Calculated properties

* CuO<sub>2</sub>Br, slab model of the (11-20) surface, about 9 Å thick (on the ordered crystal's own axes), with Ag for the outermost Cu: PBEsol density of electronic states g(E) within roughly 0.2 eV on either side of the Fermi level 0.686 states/eV per atom
* BaCuCrAs2 (I-4m2, #119): r2SCAN density of electronic states g(E) within roughly 0.2 eV on either side of the Fermi level 0.385 states/eV per atom, near-E<sub>F</sub> spin polarization 99.88 %, highest spin moment of any atom 3.008 μ_B
* Cu (copper) (Fm-3m): LDA density of electronic states g(E) within roughly 0.2 eV on either side of the Fermi level 0.287 states/eV per atom, average Fermi velocity 11.18 10⁵ m/s
* TaTi2SiC4 (P3m1), at 4.5 GPa: LDA density of electronic states g(E) within roughly 0.2 eV on either side of the Fermi level 0.472 states/eV per atom